DFT results

* Cs5SbS4Br2 in Amm2: r2SCAN+rVV10 dNN(Sb–S) 2.34 Å, dNN(Cs–S) 3.40 Å, dNN(Cs–Br) 3.51 Å
* Sr2PdPt3Bi4 in P-4m2: r2SCAN+rVV10 dNN(Pt–Bi) 2.69 Å, dNN(Pd–Bi) 2.76 Å, dNN(Sr–Pd) 3.50 Å
* C20H22CuO4 in P-1: r2SCAN+rVV10 dNN(H–C) 1.08 Å, dNN(C–O) 1.29 Å, shortest C–C bond length 1.39 Å, dNN(Cu–O) 1.91 Å
* Cs2CuPdO4 in Amm2: r2SCAN dNN(Cu–O) 1.82 Å, dNN(Pd–O) 1.97 Å, dNN(Cs–O) 2.96 Å
* C16H14AuI3N2S4 in P21/m: r2SCAN+rVV10 shortest I–I bond length 2.91 Å
* Fe2PaO4 in C2/m: r2SCAN+U dNN(Fe–O) 1.91 Å, dNN(Pa–O) 2.14 Å
* Li2Tl3NpSe6 in C2/m: r2SCAN+rVV10 dNN(Np–Se) 2.72 Å, dNN(Li–Se) 2.79 Å, dNN(Tl–Se) 3.05 Å